Simulation summary

* LaB2C2 [P4/mbm, #127], dilute Hf_La: r²SCAN heat of solution ΔH_sol at the solubility limit 3.16 eV, ΔV -9.1 Å³ per solute atom
* DyNi2Ga3 [P6/mmm], dilute Cu solute: r²SCAN (remark: it replaces Ga) heat of solution ΔH_sol at the solubility limit -0.18 eV, ΔV -2.9 Å³ per solute atom
* ε-Fe5Al8, Cu at infinite dilution: r²SCAN (remark: it replaces Al) heat of solution ΔH_sol at the solubility limit -0.20 eV, ΔV -1.7 Å³ per solute atom
* MgNi3B2 [P6422], dilute C solute on B's site: r²SCAN heat of solution ΔH_sol at the solubility limit 0.91 eV, ΔV -1.4 Å³ per solute atom